[r2SCAN+SOC] C5Ta6 (space group C2/m, #12), +1% equibiaxial strain in (001): DOS within ~0.4 eV of E_F = 0.313 states/eV per atom, strain energy per atom = 3.910 meV/atom, average in-plane stress (σ_xx + σ_yy)/2 (tensile > 0) = 5.210 GPa
[DFT-PBEsol] La6PtS2Se3 (space group P-1, #2), neutral La vacancy (next to 2 Pt, 1 S and 3 Se), 36 atoms/cell: DOS within ~0.4 eV of E_F = 0.588 states/eV per atom
[DFT-r2SCAN] Hf3N4Ta (space group Pmm2, #25), neutral C interstitial, 32 atoms/cell: DOS within ~0.4 eV of E_F = 0.273 states/eV per atom
[r2SCAN+SOC] As4Hf3ScTi4 (space group I4mm, #107), keeping the Hf3ScTi4P4 lattice: DOS within ~0.4 eV of E_F = 0.498 states/eV per atom
[r2SCAN+SOC] Pd9WZn2 (space group P4/mmm, #123), Au-on-Pd substitution (site 3 of 4), 2.78% Au doping: DOS within ~0.4 eV of E_F = 0.601 states/eV per atom
[DFT-r2SCAN] Al3Ge2La (space group P63/mmc, #194), Zn-on-Al substitution (7-fold site), substitution level 1/18: DOS within ~0.4 eV of E_F = 0.412 states/eV per atom
[HSEsol] AsGe3LaRh6 (space group P-6m2, #187): DOS within ~0.4 eV of E_F = 0.252 states/eV per atom
[MS-B86bl] Al9MoNbTa (space group Cm, #8), neutral antisite Ta on the Al sublattice (next to 8 Al, 3 Mo and 1 Ta), 36 atoms/cell: DOS within ~0.4 eV of E_F = 0.335 states/eV per atom, net spin magnetisation per cell = 0.002 μB, highest spin moment of any atom = 0.000 μB